Computed values

Nb3AlC (No. 63) by r2SCAN → zz component of the Al electric-field-gradient tensor in its principal axis system -1.66 ×10²¹ V/m², Al-site field-gradient asymmetry parameter 0.91, absolute value of eQV_zz/h at the aluminum nucleus 5.87 MHz, highest-frequency Al NQR line 1.57 MHz, zz component of the C electric-field-gradient tensor in its principal axis system -0.36 ×10²¹ V/m², C-site field-gradient asymmetry parameter 0.69
PdVO2 (No. 166) by r2SCAN → net spin moment 0.00 Bohr magnetons per atom
LiMgPb2 (P4/mmm) by r2SCAN → Pb-site field-gradient asymmetry parameter 0.22
YPt2Sn (No. 11) by r2SCAN → formation energy from the elements -1.05 eV atom⁻¹